| compound | space group | theory | direct absorption onset at α = 1 μm⁻¹ [eV] | theoretical E_onset − Eg [eV] | direct absorption onset at α = 10 μm⁻¹ [eV] | absorption coefficient at 589 nm from direct transitions [per μm] | η_max of an ideal 0.5 μm thick solar cell (direct transitions only) [%] |
|---|---|---|---|---|---|---|---|
| Sr₂CuO₂Br₂ | I4/mmm | r2SCAN+rVV10 shifted to the HSE06 gap | 3.37 | 0.68 | 3.46 | 0.00 | 1.4 |
| Sr₂VO(AsO₄)₂ | Cc | r2SCAN+U shifted to the HSE06 gap | 4.47 | 1.23 | 5.46 | 0.00 | 0.7 |
| Co₂(SeO₃)F₂ | Pnma | r2SCAN+U shifted to the HSE06 gap | 4.94 | 0.09 | 5.82 | 0.00 | 0.0 |
| BNH₂F₂ | Cmc2₁ | r2SCAN+rVV10 shifted to the HSE06 gap | 9.99 | 0.06 | 11.30 | 0.00 | 0.0 |
| sodium thallium copper fluoride (NaTlCu₂F₈) | I422 | r2SCAN shifted to the HSE06 gap | 4.45 | 0.14 | 4.74 | 0.00 | 0.0 |
| LiTeO₂Cl | P2₁/m | r2SCAN+rVV10 shifted to the HSE06 gap | 4.24 | 0.37 | 4.35 | 0.00 | 0.0 |
| TaSbO5 | C2/c | r2SCAN shifted to the HSE06 gap | 5.13 | 0.74 | 5.86 | 0.00 | 0.0 |
| zinc indium gallium oxide (Zn₃InGaO₆) | R3m | r2SCAN shifted to the HSE06 gap | 2.86 | 0.06 | 4.33 | 0.00 | 5.8 |